Task: estimate the r2SCAN+rVV10 result for melt-quenched amorphous silicon-nitrogen-hydrogen (65 at.% Si, 25 at.% N and 10 at.% H, density 2.596 g/cm³) (remark: a learned potential made the glass).
Answer: pressure (p) 2.9 GPa